rhombohedral YScSbSe (R3m) | r2SCAN+rVV10 | distance to the convex hull: 104 meV per atom | atomization energy per atom: 5.05 eV per atom | N(EF): 0.46 per eV per atom | Sommerfeld parameter γ from the bare DOS at EF: 4.36 mJ/(mol K²) | mass per unit volume: 5.61 g/cc | formation energy E_f calculated with spin–orbit coupling (SOC): -1.535 eV per atom
orthorhombic Sc3SnN (Cmmm) | r²SCAN | distance to the convex hull: 35 meV per atom | atomization energy per atom: 5.28 eV per atom | N(EF): 0.48 per eV per atom | Sommerfeld parameter γ from the bare DOS at EF: 5.70 mJ/(mol K²) | mass per unit volume: 4.94 g/cc | formation energy E_f calculated with spin–orbit coupling (SOC): -1.259 eV per atom
hexagonal TiReSi (P-62m) | r²SCAN | distance to the convex hull: 0.0 meV per atom | atomization energy per atom: 6.42 eV per atom | N(EF): 0.21 per eV per atom | Sommerfeld parameter γ from the bare DOS at EF: 1.47 mJ/(mol K²) | mass per unit volume: 10.17 g/cc | formation energy E_f calculated with spin–orbit coupling (SOC): -0.767 eV per atom
tetragonal W2CoIr (P4/mmm) | r²SCAN | distance to the convex hull: 100 meV per atom | atomization energy per atom: 7.00 eV per atom | N(EF): 0.42 per eV per atom | Sommerfeld parameter γ from the bare DOS at EF: 3.92 mJ/(mol K²) | mass per unit volume: 18.28 g/cc | formation energy E_f calculated with spin–orbit coupling (SOC): -0.046 eV per atom
monoclinic ZrPdSi (P21/m) | r²SCAN | distance to the convex hull: 9 meV per atom | atomization energy per atom: 5.85 eV per atom | N(EF): 0.29 per eV per atom | Sommerfeld parameter γ from the bare DOS at EF: 2.07 mJ/(mol K²) | mass per unit volume: 7.61 g/cc
HfZrTiNb (P4mm) | r²SCAN | distance to the convex hull: 105 meV per atom | atomization energy per atom: 5.70 eV per atom | N(EF): 1.26 per eV per atom | Sommerfeld parameter γ from the bare DOS at EF: 11.84 mJ/(mol K²) | mass per unit volume: 8.39 g/cc | formation energy E_f calculated with spin–orbit coupling (SOC): 0.084 eV per atom
tetragonal SrPd2Al2 (P4/nmm) | r²SCAN | distance to the convex hull: 14 meV per atom | atomization energy per atom: 4.21 eV per atom | N(EF): 0.49 per eV per atom | Sommerfeld parameter γ from the bare DOS at EF: 5.80 mJ/(mol K²) | mass per unit volume: 5.87 g/cc
tetragonal ZrIrPd2 (P4/mmm) | r²SCAN | distance to the convex hull: 79 meV per atom | atomization energy per atom: 6.01 eV per atom | N(EF): 0.71 per eV per atom | Sommerfeld parameter γ from the bare DOS at EF: 6.68 mJ/(mol K²) | mass per unit volume: 13.04 g/cc | formation energy E_f calculated with spin–orbit coupling (SOC): -0.745 eV per atom
rhombohedral LaSc2MgCu4 (R-3m) | r²SCAN | distance to the convex hull: 86 meV per atom | atomization energy per atom: 3.80 eV per atom | N(EF): 0.65 per eV per atom | Sommerfeld parameter γ from the bare DOS at EF: 12.16 mJ/(mol K²) | mass per unit volume: 5.52 g/cc
Ni2IrZn8 (Cmmm) | r²SCAN | distance to the convex hull: 70 meV per atom | atomization energy per atom: 2.73 eV per atom | N(EF): 0.39 per eV per atom | Sommerfeld parameter γ from the bare DOS at EF: 10.2 mJ/(mol K²) | mass per unit volume: 9.20 g/cc | formation energy E_f calculated with spin–orbit coupling (SOC): -0.162 eV per atom
orthorhombic TaNbMnB4 (Imm2) | r²SCAN | distance to the convex hull: 24 meV per atom | atomization energy per atom: 6.75 eV per atom | N(EF): 0.24 per eV per atom | Sommerfeld parameter γ from the bare DOS at EF: 3.99 mJ/(mol K²) | mass per unit volume: 9.08 g/cc | formation energy E_f calculated with spin–orbit coupling (SOC): -0.700 eV per atom
orthorhombic Y5Mg2Fe2 (Cmce) | r²SCAN | distance to the convex hull: 125 meV per atom | atomization energy per atom: 3.64 eV per atom | N(EF): 0.75 per eV per atom | Sommerfeld parameter γ from the bare DOS at EF: 15.93 mJ/(mol K²) | mass per unit volume: 4.22 g/cc
YZrCo4 (F-43m) | r²SCAN | distance to the convex hull: 77 meV per atom | atomization energy per atom: 4.91 eV per atom | N(EF): 0.65 per eV per atom | Sommerfeld parameter γ from the bare DOS at EF: 9.24 mJ/(mol K²) | mass per unit volume: 7.89 g/cc
orthorhombic Mg2RhIn2 (Ibam) | r²SCAN | distance to the convex hull: 95 meV per atom | atomization energy per atom: 3.01 eV per atom | N(EF): 0.48 per eV per atom | Sommerfeld parameter γ from the bare DOS at EF: 5.60 mJ/(mol K²) | mass per unit volume: 5.88 g/cc
tetragonal Ti3Au5 (P4/mmm) | r²SCAN | distance to the convex hull: 30 meV per atom | atomization energy per atom: 4.35 eV per atom | N(EF): 0.53 per eV per atom | Sommerfeld parameter γ from the bare DOS at EF: 10.00 mJ/(mol K²) | mass per unit volume: 13.81 g/cc | formation energy E_f calculated with spin–orbit coupling (SOC): -0.488 eV per atom
Y3VPd12 (P4/mmm) | r²SCAN | distance to the convex hull: 7 meV per atom | atomization energy per atom: 4.86 eV per atom | N(EF): 0.38 per eV per atom | Sommerfeld parameter γ from the bare DOS at EF: 14.2 mJ/(mol K²) | mass per unit volume: 10.03 g/cc
Ba2In2Ga (C2/m) | r²SCAN | distance to the convex hull: 50 meV per atom | atomization energy per atom: 2.89 eV per atom | N(EF): 0.54 per eV per atom | Sommerfeld parameter γ from the bare DOS at EF: 6.35 mJ/(mol K²) | mass per unit volume: 5.31 g/cc
orthorhombic RuIr3Cu2B3 (Amm2) | r²SCAN | distance to the convex hull: 19 meV per atom | atomization energy per atom: 6.21 eV per atom | N(EF): 0.43 per eV per atom | Sommerfeld parameter γ from the bare DOS at EF: 9.00 mJ/(mol K²) | mass per unit volume: 13.85 g/cc | formation energy E_f calculated with spin–orbit coupling (SOC): -0.196 eV per atom
hexagonal MnCo5 (P-62m) | r²SCAN | distance to the convex hull: 160 meV per atom | atomization energy per atom: 4.39 eV per atom | N(EF): 0.71 per eV per atom | Sommerfeld parameter γ from the bare DOS at EF: 10.08 mJ/(mol K²) | mass per unit volume: 8.60 g/cc
tetragonal Ti2PtGa (P4/mmm) | r²SCAN | distance to the convex hull: 109 meV per atom | atomization energy per atom: 5.15 eV per atom | N(EF): 0.73 per eV per atom | Sommerfeld parameter γ from the bare DOS at EF: 6.88 mJ/(mol K²) | mass per unit volume: 9.47 g/cc | formation energy E_f calculated with spin–orbit coupling (SOC): -0.669 eV per atom
orthorhombic SrCa2Pd (Cmcm) | r²SCAN | distance to the convex hull: 21 meV per atom | atomization energy per atom: 2.91 eV per atom | N(EF): 0.50 per eV per atom | Sommerfeld parameter γ from the bare DOS at EF: 4.72 mJ/(mol K²) | mass per unit volume: 3.35 g/cc
triclinic La2CuNiO6 (P-1) | r2SCAN+U | distance to the convex hull: 24 meV per atom | N(EF): 0.10 per eV per atom | Sommerfeld parameter γ from the bare DOS at EF: 2.4 mJ/(mol K²) | mass per unit volume: 7.22 g/cc
tetragonal Ca2Au4Zn3Ga (P-4m2) | r²SCAN | distance to the convex hull: 28 meV per atom | atomization energy per atom: 3.05 eV per atom | N(EF): 0.38 per eV per atom | Sommerfeld parameter γ from the bare DOS at EF: 8.9 mJ/(mol K²) | mass per unit volume: 9.34 g/cc | formation energy E_f calculated with spin–orbit coupling (SOC): -0.554 eV per atom
orthorhombic CeSi5 (Immm) | r²SCAN | distance to the convex hull: 154 meV per atom | atomization energy per atom: 4.74 eV per atom | N(EF): 0.53 per eV per atom | Sommerfeld parameter γ from the bare DOS at EF: 7.44 mJ/(mol K²) | mass per unit volume: 4.44 g/cc